Simulation summary

Task: estimate the DFT-r2SCAN result for the Vac_{Ga}–S_{O} complex in β-gallia in #12 (remark: S_O–v_Ga(+3) can rearrange into a lower defect; S_O–v_Ga can rearrange into a lower defect).
Answer: metastable transition level above valence band (+4/+3) -0.02 eV and metastable transition level above valence band (+3/+2) 2.38 eV

Q: What does DFT-HSE06 give for the Vac_{Se}–Al_{Zn} complex in cubic zinc(II) selenide (remark: the host may rearrange around Al_Zn–v_Se(0); the host may rearrange around Al_Zn–v_Se(-1))?
A: The metastable transition level above valence band (0/-1) is 1.73 eV and the metastable transition level below conduction band (0/-1) is 0.69 eV.

Q: What does DFT-r2SCAN give for Al on Mg's site next to B on Mg's site in MgO in Fm-3m (remark: Al_Mg–B_Mg(-3) can rearrange into a lower defect; Al_Mg–B_Mg(-3) has rearranged away from the named sites; the host may rearrange around Al_Mg–B_Mg(-3); some electrons of Al_Mg–B_Mg(-3) may be the host's own; Al_Mg–B_Mg can rearrange into a lower defect)?
A: The metastable transition level above valence band (-2/-3) is 5.63 eV.

Q: What does DFT-HSE06 give for the Oᵢ–Si_{C} complex in 4H-carborundum?
A: The metastable transition level above valence band (-1/-2) is 2.37 eV and the metastable transition level below conduction band (-1/-2) is 0.77 eV.

Task: estimate the DFT-HSE06 result for the P_{Si}–C_{N} complex in disilicon dinitride oxide in #36.
Answer: metastable transition level above valence band (0/-1) 6.35 eV, metastable transition level below conduction band (0/-1) 0.25 eV, metastable transition level above valence band (-1/-2) 5.00 eV and metastable transition level below conduction band (-1/-2) 1.61 eV

Task: estimate the DFT-r2SCAN result for the Al_{Zr}–Al_{Zr} complex in hafnium zirconate in #7 (an ordered alloy) (remark: the host may rearrange around Al_Zr–Al_Zr(0)).
Answer: metastable transition level above valence band (0/-1) 0.94 eV

Q: What does DFT-r2SCAN give for the Vac_{O}–Ga_{Sn} complex in α-stannous oxide in #129?
A: The metastable transition level above valence band (+1/0) is 0.34 eV and the metastable transition level above valence band (0/-1) is 0.29 eV.

Q: What does DFT-r2SCAN give for the S_{O}–C_{O} complex in monoclinic hafnium dioxide in #14 (remark: C_O–S_O(+4) may not be converged; a level of C_O–S_O may be missing)?
A: The metastable transition level above valence band (+5/+4) is 0.81 eV and the metastable transition level above valence band (+4/+3) is 1.92 eV.

Task: estimate the DFT-r2SCAN result for the Te_{As}–O_{As} complex in zinc-blende aluminium arsenide (remark: the host may rearrange around O_As–Te_As(0)).
Answer: metastable transition level above valence band (+1/0) 0.53 eV

Task: estimate the DFT-HSE06 result for the Ta_{Zr}–Ga_{Zr} complex in monoclinic zirconium oxide in #14 (remark: some electrons of Ga_Zr–Ta_Zr(-3) may be the host's own).
Answer: metastable transition level above valence band (-2/-3) 5.15 eV and metastable transition level below conduction band (-2/-3) 0.06 eV

Q: What does DFT-r2SCAN give for the N_{O}–As_{Si} complex in α-quartz silicon dioxide in #154?
A: The metastable transition level above valence band (0/-1) is 5.34 eV.

Task: estimate the DFT-HSE06 result for the N_{O}–In_{Sn} complex in tetragonal rutile stannic oxide.
Answer: metastable transition level above valence band (+3/+2) 1.83 eV, metastable transition level below conduction band (+3/+2) 1.02 eV, metastable transition level above valence band (+2/+1) 1.26 eV, metastable transition level below conduction band (+2/+1) 1.58 eV, metastable transition level above valence band (+1/0) 1.54 eV and metastable transition level below conduction band (+1/0) 1.30 eV

Task: estimate the DFT-HSE06 result for the S_{O}–Li_{Zn} complex in zincite (zinc(II) oxide) (remark: Li_Zn–S_O(+3) has rearranged away from the named sites; Li_Zn–S_O(+3) may not be converged).
Answer: metastable transition level above valence band (+4/+3) 0.18 eV, metastable transition level below conduction band (+4/+3) 2.35 eV, metastable transition level above valence band (+3/+2) 1.12 eV and metastable transition level below conduction band (+3/+2) 1.41 eV

Q: What does DFT-r2SCAN give for the Hᵢ–Si_{N} complex in β-trisilicon tetranitride?
A: The metastable transition level above valence band (+2/+1) is 1.34 eV, the metastable transition level above valence band (+1/0) is 0.82 eV, the metastable transition level above valence band (0/-1) is 4.26 eV and the metastable transition level above valence band (-1/-2) is 3.46 eV.